Calculated properties

r²SCAN+rVV10 predicts that BaPb2Cl6 in P-31m has a net moment per formula unit of 0.00 μB. DFT (r2SCAN) predicts that Hf₂O in P3̄m1 has a magnetic moment per formula unit of 0.00 μB. DFT (PBE) gives Sm₄Pt₇Al₆ in Im3̄m (remark: 4f moments left out) a net magnetic moment of 0.00 μB per formula unit. r²SCAN+rVV10 gives Hf6CuSn2 in P-62m a magnetic moment of 0.00 μB/formula unit. r²SCAN+U predicts that Ag₃Mn₂F₇ in Amm2 has a total magnetic moment of 0.00 μB/formula unit. r²SCAN+rVV10 gives KNaAgBi in P4/nmm a magnetic moment of 0.00 μB/formula unit. DFT (PBEsol) predicts that ZrNiGe₂ in P4/nmm has a total spin moment of 0.00 μB/formula unit. DFT-LDA predicts that CrAg₅ in Cmmm (remark: another spin order may be lower) has a total spin moment per formula unit of 4.31 μB. DFT-LDA gives FeN₄ in P1̄ a net moment of 0.09 μB/formula unit. DFT (r2SCAN) predicts that CaNdNi₆ in R3m (remark: 4f moments left out; the magnetic order is undecided) has a total spin moment of 1.46 μB per formula unit. r²SCAN+rVV10 predicts that Ni₄Au₃ in I4/mmm (remark: other calculations of this phase find no net moment) has a net magnetic moment of 2.75 μB per formula unit. DFT (r2SCAN) predicts that Hf₅Fe₄Ag in P4/mmm has a magnetic moment per formula unit of 0.00 μB. DFT (PBEsol) predicts that Co5Cu in P-6m2 (remark: another spin order may be lower) has a net moment per formula unit of 7.72 μB. DFT (PBE) gives Ta2TiVO8 in Imm2 (remark: another spin order may be lower) a net magnetic moment of 3.00 μB/formula unit. DFT (r2SCAN) gives Bi6ZrO12 in R-3 a magnetic moment of 1.97 μB per formula unit. DFT (r2SCAN) gives Cu₄GeO₄ in P4₂/n a net magnetic moment of 0.00 μB per formula unit. r²SCAN+rVV10 predicts that CaMg(O₂)₂ in P2₁/c has a total magnetic moment of 0.00 μB per formula unit. DFT (r2SCAN) predicts that Bi₁₂NiO₂₀ in I23 (remark: the magnetic order is undecided) has a total magnetic moment of 4.00 μB per formula unit. DFT (r2SCAN) predicts that GaAl₄N₅ in Cmc2₁ has a magnetic moment per formula unit of 0.00 μB. DFT (r2SCAN) predicts that Sc₆CoNiIn₄ in I4/mmm (remark: another spin order may be lower) has a magnetic moment of 0.52 μB/formula unit. r²SCAN+rVV10 predicts that In₂SbSe₂ in C2/m has a magnetic moment of 0.00 μB/formula unit. DFT (r2SCAN) predicts that K₂Fe₃S₄ in Ibam has a magnetic moment of 0.00 μB/formula unit. r²SCAN+U gives K₂Fe₃O₆ in C2/m a net magnetic moment of 0.00 μB per formula unit. r²SCAN+rVV10 gives Pr₄Rh₃Cu in Pmm2 (remark: 4f moments left out) a total spin moment per formula unit of 0.00 μB. r²SCAN+rVV10 predicts that Cs₄Ta₂Ni₃Zn₂As₇ in P1 has a net moment of 0.00 μB/formula unit. r²SCAN+rVV10 gives melilite-type Ba₂ZnGe₂OS₆ a magnetic moment of 0.00 μB per formula unit. r²SCAN+rVV10 predicts that IF7 in Pmn21 has a net magnetic moment of 0.00 μB per formula unit. r²SCAN+rVV10 predicts that Cs2InAsCl6 in Fm-3m has a magnetic moment per formula unit of 0.00 μB. DFT (r2SCAN) predicts that PaNiAg4 in Pmmn (remark: the magnetic order is undecided) has a total magnetic moment per formula unit of 0.22 μB. r²SCAN+rVV10 gives NbP₂Se₇ in R3̄c a magnetic moment of 0.00 μB/formula unit. r²SCAN+rVV10 predicts that TaNiSi in Pnma has a magnetic moment of 0.00 μB per formula unit. DFT (r2SCAN) gives NaLaAlSbO₆ in R3 a magnetic moment per formula unit of 0.00 μB.